Simulation summary

Calculations on Ga₂Au₂Pd in #12 with r²SCAN yield a formation energy of -0.25 eV per atom.
Calculations on a missing S atom (v_S) in InMg₂CuS₄ in #121 with r²SCAN with HSE06 band edges yield a transition level above valence band (+2/0) of 0.66 eV, a transition level below conduction band (+2/0) of 1.74 eV, a transition level above valence band (0/-2) of 2.33 eV and a transition level below conduction band (0/-2) of 0.07 eV.
Calculations on Au2CdGeS4 in Pmn21 (-0.8% biaxial strain in the (100) plane) with PET-OMat-S (machine-learned potential) yield a volume of 24.8 Å³ per atom.
Calculations on Cs2Na(CO3)2 in R-3m with r²SCAN yield a states at the Fermi level per eV per atom of its element (C 2p) of 0.001 and a states at the Fermi level per eV per atom of its element (O 2p) of 1.32.
With PBEsol, we obtain for MgAg2SnS4 in I-42m a lowest optical phonon at the zone centre (negative if imaginary) of 43.72 cm⁻¹, a mean lattice thermal conductivity at 300 K of 1.176 W/(m K) and a lattice thermal conductivity along the c axis at 300 K of 0.982 W/(m K).
Calculations on V₂CrCN₂ in #69 with rev-vdW-DF2 yield a magnetic moment of 0.00 μB per atom.
Calculations on an A15 vanadium-gallium(111) slab (top layer half a plane of Ga, then 3 V) with r²SCAN yield a moment within spheres of topmost atoms (V) of 1.93 μB.
With r²SCAN+rVV10, we obtain for TiCe₂O₆ in #164 a lowest optical phonon at the zone centre (negative if imaginary) of -255.4 cm⁻¹.
Calculations on Cd₄Te₂SeS in #121 with r²SCAN yield an electronic permittivity by r2SCAN of 6.89.
With r²SCAN+rVV10, we obtain for N₂H₈PO₃F in #33 an energy above hull of 0.0 meV/atom, a cohesive energy of 3.94 eV/atom and a density of 1.69 g/cm³.
With PET-OMAD-S (machine-learned potential), we obtain for BaAl2Te4 in Cccm a lowest optical phonon at the zone centre (negative if imaginary) of 26.03 cm⁻¹.
With r²SCAN, we obtain for NiSc₂Ge₂ in #12 a theoretical band gap of 0.00 eV.
With r²SCAN, we obtain for Cd₂PdSr in #63 a theoretical band gap of 0.00 eV.
Calculations on C₄N₅S₃ in #2 (at 3 GPa) with HSE06+D3(BJ) yield a theoretical band gap of 0.00 eV.
Calculations on Al₂AuMgBa in #44 with r²SCAN yield a states at Fermi level with spin-orbit coupling of 0.51 per eV per atom.
With r²SCAN, we obtain for Nb₄KO₅F in #123 a root-mean-square Fermi velocity of 4.34 10⁵ m/s.
Calculations on LaCuAu4In2 in R-3m with r²SCAN yield a width of hyperbolic range of 0.00 eV and a mean interband ε2 from 800 to 2500 nm of 41.
Calculations on Nb₁₀Sr₂₂O₄₇ in #1 with r²SCAN yield a volume of 15.5 Å³ per atom.
With r²SCAN+rVV10, we obtain for a monoclinic Y₂SiO₅(101̄)/monoclinic Lu₂SiO₅(101̄) stack, lattice match 2 a work of separation of 2.71 J/m², a shortest distance across of 2.14 Å and an interface dipole of -0.382 eV.
With r²SCAN+U, we obtain for Mo₂Ba₃O₈ in #5 a nearest neighbours (Mo–O) of 1.83 Å and a nearest neighbours (Ba–O) of 2.64 Å.
With r²SCAN, we obtain for ZrTi2Ni2Pd2As4 in Pm an electrons per atom (filled shells, Zr 4d) of 3.2, a band centre from the Fermi level (filled shells, Zr 4d) of -3.01 eV, an electrons per atom (filled shells, Ti 3d) of 2.9, a band centre from the Fermi level (filled shells, Ti 3d) of -2.23 eV, an electrons per atom (filled shells, Ni 3d) of 8.9 and a band centre from the Fermi level (filled shells, Ni 3d) of -2.26 eV.
With r²SCAN, we obtain for TaZnAl in Amm2 a density of 10.12 g/cm³, an energy above competing phases of 16 meV/atom, a cohesive energy of 4.66 eV/atom and a states at Fermi level of 0.18 per eV per atom.
With r²SCAN, we obtain for InPd₄Cu in #65 a volume of 15.1 Å³ per atom.
With r²SCAN with HSE06 band edges, we obtain for a Ca interstitial (Caᵢ) in CaP₂O₆ (calcium metaphosphate) in #9 (in the growth that favours it most) (remark: further charges may be stable) a formation energy with Fermi level at valence band top (charge +2) of -3.87 eV, a formation energy with Fermi level at valence band top (charge +1) of 1.51 eV and a formation energy with Fermi level at valence band top (charge 0) of 5.19 eV.
Calculations on TaZrHfS₆ in #8 with rVV10 yield a density of states within about 0.2 eV of the Fermi level of 0.354 states/eV per atom, a shear modulus (Hill average) of 27.18 GPa, a Young's modulus (Hill average) of 67.14 GPa and a Poisson's ratio (Hill average) of 0.235.
Calculations on an orthorhombic antiperovskite Ba₃SiO(100) slab (top layer 2 Ba, then Si, from the bulk band edges) with HSE06 (remark: The ionisation energy lies outside the usual range, so it may be wrong) yield a surface ionization energy of 1.65 eV.
Calculations on Ga₄Ta₂Y in #139 with r²SCAN yield a volume of 17.8 Å³ per atom.
With LDA, we obtain for a neutral missing Al atom (v_Al) (site 2 of 3) in Al₆GaYN₈ in #111 (32-atom cell) (remark: doubtful: the moment doesn't fit the electron count, so bands are partly filled on this k-mesh) a net spin moment of the cell of 1.457 μB and a largest spin moment on one atom of 0.202 μB.
Calculations on Cu2GeTe3 in Imm2 with r²SCAN + SOC (remark: The undoped crystal's own electrons and holes change the coefficient by 10 μV/K or more up to 10²¹ per cm³ at 300 K, up to 10²¹ at 600 K and up to 10²¹ at 900 K, and the second set's often at heavier doping and lower temperature too. Those values, of which some even have their sign reversed, hang on the overlap, and on giving electrons and holes the same relaxation time. r2SCAN can close a real gap) yield a undoped conductivity over relaxation time (c, 300 K) of 33 ×10¹⁸ per Ω m s, a undoped conductivity over relaxation time (c, 600 K) of 34 ×10¹⁸ per Ω m s and a undoped conductivity over relaxation time (c, 900 K) of 36 ×10¹⁸ per Ω m s.
Calculations on a Ca-on-Sr antisite defect (Ca_Sr) in Ca₅SrS₆ in #12 (in the growth that favours it most) with r²SCAN with HSE06 band edges yield a formation energy with Fermi level in mid gap of -0.09 eV.
With r²SCAN, we obtain for GeO₂ (germanium dioxide) in #5 an elastic constant (C44) of 17.2 GPa, an elastic constant (C55) of 20.2 GPa, an elastic constant (C66) of 12.3 GPa, an elastic constant (C15) of -0.1 GPa, an elastic constant (C25) of -9.1 GPa and an elastic constant (C35) of -3.4 GPa.
Calculations on Sc2Cu4As5 in I4/mmm with r²SCAN yield a field gradient Vzz (Sc) of 0.62 ×10²¹ V/m², a field gradient's asymmetry (Sc) of 0.00, a quadrupole coupling size (Sc) of 3.27 MHz, a highest NQR line (Sc) of 0.701 MHz, a field gradient Vzz (Cu) of -2.57 ×10²¹ V/m² and a field gradient's asymmetry (Cu) of 0.29.